Computed values

| Formula | Space group | Functional | Result |
|---|---|---|---|
| monoclinic AcRh(AsO4)2 | C2/m, no. 12 | r2SCAN | effective mass of holes in the b direction 2.2 m0; mh* along a 2.6 m0 |
| monoclinic C4H10N4O2 | P2_1/c, no. 14 | r2SCAN+rVV10 | effective mass of holes in the b direction 3.6 m0; hole effective mass at 3° from the normal to the ab plane 8.2 m0; mh* (3° from a) 22 m0 |
| monoclinic CaLaCoNbO6 | Pc, no. 7 | r2SCAN+U | hole effective mass at 14° from the normal to the ab plane 3.7 m0; effective mass of holes in the b direction 7.4 m0; mh* (14° from a) 15 m0 |
| orthorhombic NaI·H2O | Pmma, no. 51 | r2SCAN+rVV10 | mh* along a 0.96 m0; hole mass parallel to the c-axis 1.5 m0; effective mass of holes in the b direction 8.3 m0 |
| orthorhombic NH4FrF2 | Pnma, no. 62 | r2SCAN | effective mass of holes in the b direction 3.4 m0; mh* along a 6.7 m0; hole mass parallel to the c-axis 13 m0 |
| orthorhombic YMo2F11 | Ibam, no. 72 | r2SCAN+U | effective mass of holes in the b direction 4.0 m0 |
| monoclinic Rb2Pb2S3 | C2/c, no. 15 | r2SCAN+rVV10 | hole mass 8° off [10−1] 1.1 m0; hole mass 19° off [101] 1.5 m0; effective mass of holes in the b direction 1.7 m0 |
| RbHf2(PO4)3 | R-3c | r2SCAN | ab-plane hole mass 2.4 m0; hole mass parallel to the c-axis 6.9 m0 |
| Na2Cu7O2(SeO3)4Cl4 | P-1 | r2SCAN | mh* (6° from a) 6.5 m0; hole mass 14° off [111] 9.1 m0; hole effective mass along [01−1] 27 m0 |
| trigonal YHfSbO6 | P-31c, no. 163 | r2SCAN | ab-plane hole mass 9.6 m0; hole mass parallel to the c-axis 3.0 m0 |
| triclinic Ge4SeS3 | P-1, no. 2 | r2SCAN+rVV10 | hole effective mass at 5° from the normal to the ab plane 0.58 m0; effective mass of holes at 39° to the b-axis 1.4 m0; effective mass of holes at 42° to the bc-plane normal 1.8 m0 |
| Rb3Np3SnS8 | R-3m | r2SCAN+rVV10 | ab-plane hole mass 0.75 m0 |
| La(OH)S | P21/m | r2SCAN | mh* along a 0.25 m0; effective mass of holes in the b direction 2.5 m0 |
| monoclinic Al4(P2S6)3 | C2, no. 5 | r2SCAN+rVV10 | effective mass of holes in the b direction 0.90 m0; mh* (2° from a) 1.0 m0; hole effective mass at 2° from the normal to the ab plane 16 m0 |
| monoclinic NaLaBr4 | P2/c, no. 13 | r2SCAN+rVV10 | effective mass of holes at 21° to the bc-plane normal 1.6 m0; hole eff. mass (21° from c) 9.2 m0 |
| Rb2CrF8 | C2/m | r2SCAN | effective mass of holes in the b direction 14 m0 |
| trigonal KGaUBr6 | P-31c, no. 163 | r2SCAN+U | ab-plane hole mass 3.6 m0 |
| Na2(SH)Br | P21/m | r2SCAN | effective mass of holes in the b direction 0.74 m0; mh* along a 4.5 m0 |
| orthorhombic K5HCl4 | Immm, no. 71 | r2SCAN+rVV10 | mh* along a 3.1 m0; effective mass of holes in the b direction 3.8 m0 |
| monoclinic La2Ti2SiO9 | C2/m, no. 12 | r2SCAN | effective mass of holes in the b direction 1.8 m0; mh* (2° from a) 7.2 m0; hole effective mass at 2° from the normal to the ab plane 46 m0 |
| orthorhombic C2H6AlBr3Te | Pbcm, no. 57 | r2SCAN+rVV10 | effective mass of holes in the b direction 0.69 m0; hole mass parallel to the c-axis 6.1 m0; mh* along a 8.1 m0 |
| monoclinic Rb3GdBr6 | C2, no. 5 | r2SCAN+rVV10 | hole mass 4° off [101] 6.2 m0; effective mass of holes in the b direction 8.3 m0; hole effective mass along [10−1] 20 m0 |
| RbNbH2Cl8 | P-1 | r2SCAN+rVV10 | hole mass 20° off [110] 2.4 m0; hole mass 23° off [1−10] 6.2 m0; hole mass 20° off [101] 26 m0 |
| monoclinic RhTaO4 | P2/c, no. 13 | r2SCAN | hole mass 20° off [101] 0.91 m0; effective mass of holes in the b direction 2.0 m0; hole mass 13° off [10−1] 8.6 m0 |
| CaCd2ZnO4 | P2/m | r2SCAN | hole mass 13° off [10−1] 0.91 m0; effective mass of holes in the b direction 1.2 m0; hole mass 14° off [101] 1.2 m0 |
| hexagonal Fe(BF4)3 | P6_3/m, no. 176 | r2SCAN+U+rVV10 | ab-plane hole mass 48 m0; hole mass parallel to the c-axis 19 m0 |
| tetragonal CmAsO4 | I4_1/a, no. 88 | r2SCAN | ab-plane hole mass 7.2 m0; hole mass parallel to the c-axis 6.7 m0 |